First-principles data

La3ScSe6 (No. 58) | r2SCAN+rVV10 | energy above hull: 0.0 meV/atom | cohesive energy: 5.59 eV/atom | density: 5.89 g/cm³
Ca3MoN4 (No. 62) | r2SCAN | energy above hull: 68 meV/atom | cohesive energy: 5.02 eV/atom | density: 3.93 g/cm³
CoSO4 (No. 62) | r2SCAN+U | energy above hull: 0.0 meV/atom | density: 3.75 g/cm³; vs observed: density = 3.71 g/cm³ (H0_9 type)
SrIrSbO6 (No. 163) | r2SCAN | energy above hull: 34 meV/atom | cohesive energy: 4.88 eV/atom | density: 6.40 g/cm³ | formation energy with spin-orbit coupling: -1.717 eV/atom
LaBrClF (No. 160) | r2SCAN+rVV10 | energy above hull: 25 meV/atom | cohesive energy: 5.21 eV/atom | density: 4.48 g/cm³
C15H16N2O3 (P-1) | r2SCAN+rVV10 | energy above hull: 193 meV/atom | cohesive energy: 4.95 eV/atom | density: 1.41 g/cm³
Ba2GePo2S2 (No. 11) | r2SCAN+rVV10 | energy above hull: 0.0 meV/atom | cohesive energy: 4.21 eV/atom | density: 6.01 g/cm³ | formation energy with spin-orbit coupling: -1.378 eV/atom
RbKUCl6 (No. 163) | r2SCAN+U | energy above hull: 16 meV/atom | density: 2.87 g/cm³